Crystal & Space group & System & Method & Remark & Result \\
\hline
Cu$_5$Pt$_5$La$_2$ & #47 & - & r2SCAN & - & elastic constant C$_{44}$ 59.8 GPa; elastic constant C$_{55}$ 55.8 GPa; elastic constant C$_{66}$ 61.7 GPa \\
SnAgAsTe$_3$ & #11 & - & r2SCAN + spin-orbit coupling & The undoped crystal's own electrons and holes change the coefficient by 10 μV/K or more up to 10¹⁹ per cm³ at 600 K and up to 10²⁰ at 900 K, and the second set's often at heavier doping and lower temperature too. Those values, of which some even have their sign reversed, hang on the gap, and on giving electrons and holes the same relaxation time. r2SCAN usually makes a gap too narrow. HSE06 gives these bands a gap of 0.54 eV & thermopower S (undoped, best-conducting direction, 300 K) 308 μV/K; thermopower S (undoped, best-conducting direction, 600 K) 107 μV/K; thermopower S (undoped, best-conducting direction, 900 K) 29 μV/K; S (undoped, second-best conducting axis, 300 K) -440 μV/K; S (undoped, second-best conducting axis, 600 K) -287 μV/K; S (undoped, second-best conducting axis, 900 K) -225 μV/K \\
Ni$_4$Ti$_{11}$ & #136 & - & r2SCAN & - & mean Bader charge on titanium atoms 0.69 e; mean Bader charge on nickel atoms -1.90 e \\
Cu$_2$Pd$_3$Mg$_2$ & #12 & - & r2SCAN & - & colour parameter L* 81; a* coordinate in CIELAB color space 0.00; CIELAB yellow-blue coordinate b* 4; C*$_{ab}$ 4 \\
In3Te4 & R-3m & - & r2SCAN+rVV10 & - & elastic constant C$_{11}$ 76.7 GPa; elastic constant C$_{12}$ 29.3 GPa; elastic constant C$_{13}$ 19.3 GPa; elastic constant C$_{33}$ 38.3 GPa; elastic constant C$_{44}$ 12.0 GPa; elastic constant C$_{14}$ 1.5 GPa \\
TlMgO$_6$I & #149 & - & TASK & - & calculated largest energy gap near the Fermi level 1.397 eV; calculated E$_{LUMO}$ − E$_{HOMO}$ 1.397 eV \\
Ga$_3$Na$_8$RbP$_6$ & #62 & - & r2SCAN & - & effective hole mass parallel to b 0.61 m_e; c-axis hole effective mass 1.6 m_e; effective mass of holes in the a direction 2.0 m_e \\
GaBiCaB$_2$O$_7$ & #35 & free holes & HSE06 + spin-orbit coupling & - & S at carrier concentration 1e+18 cm⁻³ and T = 300 K 646 μV/K; S at carrier concentration 1e+19 cm⁻³ and T = 300 K 448 μV/K; S at carrier concentration 1e+20 cm⁻³ and T = 300 K 256 μV/K; S at carrier concentration 1e+21 cm⁻³ and T = 300 K 100 μV/K \\
PbNaAs & #186 & - & r2SCAN shifted to the HSE06 gap + spin-orbit coupling & - & calculated absorption onset relative to the band gap 0.35 eV; E$_{onset}$ (direct absorption, α = 10/μm) 1.54 eV; 589 nm absorption coefficient due to k-conserving transitions 30 per μm; η$_{max}$ of an ideal 0.5 μm thick solar cell (direct transitions only) 0.1 % \\
BaCoC$_2$O$_6$ & #2 & - & r2SCAN+U shifted to the HSE06 gap & - & refractive index at 589 nm normal to the ab plane 1.60; refractive index n at 50° from [100] (λ = 589 nm) 1.78; refractive index for 589 nm light polarised at an angle of 20° to the b-axis 1.79 \\
SrGe(PO4)2 & C2/c & electrons & HSE06 + spin-orbit coupling & - & peak relaxation-time-normalized power factor at 300 K 5.0 ×10¹⁰ W/(m K² s); peak relaxation-time-normalized power factor at 600 K 15 ×10¹⁰ W/(m K² s); peak relaxation-time-normalized power factor at 900 K 25 ×10¹⁰ W/(m K² s) \\
Nb$_2$SeS & #25 & - & PET-OMAD-S (machine-learned potential) & - & Γ-point frequency of the computational cell's topmost phonon branch 347.1 1/cm; energy of mixing ΔE$_{mix}$ (reference states: NbS and NbSe, both in space group P$\bar{6}$m2) 3.181 meV per atom \\
Zn$_6$Se$_5$S & #157 & - & LDA & doubtful: it includes the strain energy of another functional's geometry & heat of formation -0.7 eV atom⁻¹ \\
BiRb$_2$CsF$_6$ & #146 & neutral $\mathrm{V_{F}}$ (site 1 of 2), 40-atom cell & PBEsol & - & calculated largest energy gap near the Fermi level 2.669 eV; calculated E$_{LUMO}$ − E$_{HOMO}$ 0.791 eV \\
Al$_4$In$_2$Y$_3$ & #12 & - & r2SCAN & - & real relative permittivity (n² − k²) at 633 nm 3.4; absorptive part ε$_2$ of the complex permittivity for 633 nm light 22 \\
CaSr$_2$BN$_3$ & #123 & - & DD-RSH-CAM with spin-orbit coupling & - & calculated DD-RSH-CAM minimum direct gap minus fundamental gap 0.01 eV \\